DFT results

Holes in Ba2ScTaS6 in P21/c was studied in HSE06+SOC, where its maximum PF/τ at 300 K equals 19 ×10¹⁰ W/(m K² s), its maximum PF/τ at 600 K equals 44 ×10¹⁰ W/(m K² s) and its maximum PF/τ at 900 K equals 58 ×10¹⁰ W/(m K² s).
Within HSE06+SOC, p-type carriers in La3SbO7 in Cmcm is found to have a maximum PF/τ at 300 K of 7.7 ×10¹⁰ W/(m K² s), a maximum PF/τ at 600 K of 17 ×10¹⁰ W/(m K² s) and a maximum PF/τ at 900 K of 20 ×10¹⁰ W/(m K² s).
Within HSE06+SOC, p-type carriers in AgAsS in Pnma is found to have a peak τ-scaled power factor σS²/τ at 300 K under the constraint abs(S) ≥ 100 μV K⁻¹ of 3.5 ×10¹⁰ W/(m K² s).
P-type carriers in KAs4O6I in P6/mmm was studied in HSE06+SOC, where its maximum PF/τ at 300 K equals 16 ×10¹⁰ W/(m K² s), its maximum PF/τ at 600 K equals 32 ×10¹⁰ W/(m K² s) and its maximum PF/τ at 900 K equals 41 ×10¹⁰ W/(m K² s).